Computed values

[r2SCAN meta-GGA] BaThIr2N2 (P-4m2, No. 115): density ρ = 11.22 g/cm3, crystal binding energy relative to isolated atoms = 6.20 eV atom⁻¹, total DOS at the Fermi energy = 0.29 per eV per atom
[r²SCAN+rVV10] CsSbSe4 (C2/c): net magnetization = 0.00 μB per atom
[r2SCAN meta-GGA] RhAsS (Pmn21), temperature: 300: r2SCAN-BTE phonon thermal conductivity at room temperature, maximised over all directions = 44.63 W/(m K), κ_lat along the lowest-conductivity axis (T = 300 K, BTE, r²SCAN) = 31.43 W/(m K), lattice thermal conductivity anisotropy ratio κ_max/κ_min at room temperature (BTE, r2SCAN) = 1.42, directionally averaged lattice thermal conductivity κl at room temperature for a monoisotopic composition (Peierls–Boltzmann equation, r2SCAN) = 36.84 W/(m K), average frequency-normalised phonon linewidth at room temperature (Boltzmann transport, r2SCAN) = 0.3 %, ratio of coherence conductivity κc to total lattice thermal conductivity κL at room temperature (BTE with the r2SCAN functional) = 0.0 %
[VASP (PBEsol with hybrid band edges)] MoS2, doped with 10^16.65 cm⁻³ Ta, grown at 400 °C with anion share 1: log10 of the free hole concentration p in cm⁻³ = 16.09, log10 of the solubility limit in cm⁻³ = 19.25, dopant chemical potential relative to saturation = -0.561 eV
[r²SCAN+rVV10] CaTl5PbH (P4/nmm, No. 129): highest Drude plasma frequency along any direction = 5.58 eV, plasma frequency anisotropy (ωp,max − ωp,min) = 4.18 eV
[PET-OMAD-S (machine-learned potential)] InGaAlSb3 (Imm2, No. 44): θD^el = 226.1 K
[r²SCAN+U] KCo2F6 (P42/mmc, No. 131): net magnetization = 0.11 μB per atom
[isotropic Eliashberg theory in r²SCAN] LuYRh2 (Fm-3m, No. 225): r2SCAN-based critical temperature within the isotropic Migdal–Eliashberg formalism = 0.0 K